Simulation summary

With r2SCAN, we obtain for Zr5ZnSb3 (zirconium zinc antimonide) (space group P63/mcm, no. 193) a volume of the unit cell (18 atoms) of 377.6 Å³.

Calculations on YBiTe (space group P4/nmm) with r²SCAN+rVV10 yield a cell volume (Z = 2) of 177.2 Å³.

Calculations on K4Ge(P2S6)2 (space group C2/c, no. 15) with PBEsol yield a unit-cell volume of 2153 Å³ and a number of formula units Z of 4.

Calculations on TiCrC2 (titanium chromium carbide) (space group P63/mmc, no. 194) with r2SCAN yield a conventional cell volume of 72.40 Å³, a number of atoms in the cell of 8 and a volume per atom of 9.050 Å³.

With r²SCAN+D3(BJ)-ATM, we obtain for Ca4Zn2SbAsBi2 (space group Cm, no. 8) a cell volume V of 540.7 Å³ and a number of formula units Z of 2.

With r2SCAN, we obtain for Mg2TiB4 (magnesium titanium boride) (space group R-3m, no. 166) a cell volume V (hexagonal axes) of 226.8 Å³, a number of atoms in the cell of 21 and a volume per atom of 10.80 Å³.

Calculations on thiospinel CuRh2S4 with optB88-vdW yield a cell volume of 964.9 Å³ and a number of formula units Z of 8.

With PET-MAD-S 1.6 (machine-learned potential), we obtain for intermetallic RhSn2 (space group Fddd, no. 70) a unit cell volume (48 atoms) of 962.0 Å³.